Calculated properties

Compound & Space group & Case & Functional & Result \\
\hline
Ni2ZnGe & Fm-3m & (110) surface, slab: large & RPBE & DFT (RPBE) adsorption energy for H* -0.25 eV; DFT (RPBE) adsorption energy for S* -1.17 eV; RPBE adsorption energy difference E$_{ads}$(H) − E$_{ads}$(S) 0.92 eV \\
Cr3Si-type Mo$_{3}$Al & - & (100) surface & RPBE & DFT (RPBE) adsorption energy for H* -0.80 eV; E$_{ads}$ of OH (RPBE) -1.19 eV; ΔE_H* − ΔE_OH* from RPBE 0.39 eV \\
Nb$_{12}$O$_{29}$ & C2/m, monoclinic & (001) surface & RPBE & DFT (RPBE) adsorption energy for H* 0.79 eV \\
ScCuSn & P6$_{3}$mc, hexagonal & (10$\bar{1}$2) surface & RPBE & DFT (RPBE) adsorption energy for H* -0.65 eV; DFT (RPBE) adsorption energy for S* -2.66 eV; RPBE adsorption energy difference E$_{ads}$(H) − E$_{ads}$(S) 2.01 eV \\